Computed values

Formula & Space group & Method & Result \\
\hline
LaNiTeO6 & C2 & r2SCAN & shear modulus 56 GPa; Young's modulus 148 GPa \\
MgPdZn & Imma & r2SCAN & shear modulus 47.8 GPa; Young's modulus 125 GPa; Poisson ratio 0.31; density 6.74 g/cm³; hydrostatic bulk modulus 106 GPa; universal anisotropy index 0.45 \\
Zr$_{4}$GeSb$_{7}$ & Pm & r2SCAN & shear modulus 60.6 GPa; Young's modulus 149 GPa; Poisson ratio 0.23; density 7.59 g/cm³; hydrostatic bulk modulus 93.1 GPa; universal anisotropy index 0.18 \\
Sc$_{2}$InSi$_{2}$ & P4/mbm & r2SCAN & shear modulus 60.2 GPa; Young's modulus 149 GPa; Poisson ratio 0.24; density 4.64 g/cm³; hydrostatic bulk modulus 93.6 GPa; universal anisotropy index 0.28 \\